At the GGA-PBE level, InGaAlSb3 [#156] shows a volume of the conventional unit cell (6 atoms) of 195.3 Å³ and a volume per atom of 32.56 Å³.
According to r²SCAN, RhPt2 [#141] has a cell volume V (24 atoms) of 354.4 Å³.
According to LAK, 1T-ZrSe2 has a cell volume of 82.95 Å³ and a number of formula units Z of 1.
According to r²SCAN, Nb2VO3 [P4/mmm] has a cell volume V of 141.8 Å³ and a number of formula units Z of 2.
At the r²SCAN level, WMo2NiB3 [Cmcm] shows a conventional cell volume of 287.3 Å³ and a number of formula units Z of 4.
At the r²SCAN level, Re7Co3 [#4] shows a unit cell volume (20 atoms) of 268.2 Å³ and a volume per atom of 13.41 Å³.
At the GGA-PBEsol level, TiRuO3 [R3c] shows a unit cell volume (hexagonal axes, 30 atoms) of 300.2 Å³ and a volume per atom of 10.01 Å³.
At the r²SCAN level, NbCoRh2 [#123] shows a conventional cell volume of 55.52 Å³ and a number of atoms in the cell of 4.
At the GGA-PBEsol level, Hf2Zr3N4 [#164] shows a conventional cell volume of 116.3 Å³ and a number of formula units Z of 1.
According to r2SCAN+rVV10, Li2SiTeO6 [#146] has a conventional cell volume (hexagonal axes, 30 atoms) of 290.7 Å³.
According to TM, LaTi2B2 [#139] has a volume of the conventional unit cell of 165.5 Å³ and a number of atoms in the cell of 10.
According to r²SCAN, InAlPAs [#17] has a volume of the unit cell of 193.2 Å³ and a number of atoms in the cell of 8.
At the vdW-DF2 level, Lu3RhNi2 [#123] shows a unit cell volume (Z = 1) of 117.7 Å³.
At the BLYP level, Ti3Mg [#221] shows a unit-cell volume (Z = 1) of 73.55 Å³ and a volume per atom of 18.39 Å³.
According to r²SCAN, Sc2O2S [#194] has a conventional cell volume of 135.2 Å³ and a number of atoms in the cell of 10.
According to r2SCAN+rVV10, TiGeNbTe4 [#8] has a conventional cell volume (28 atoms) of 720.2 Å³ and a volume per atom of 25.72 Å³.